Simulation summary

We ran derived from HSE06, and from the study of self-trapping (r2SCAN, with the carrier's self-interaction removed), with any spin-orbit correction on langbeinite-type Mg₂O₁₂Rb₂W₃ and found that its theoretical self-trapped electron level above the VBM (any SOC correction included in the gap) is 3.33 eV.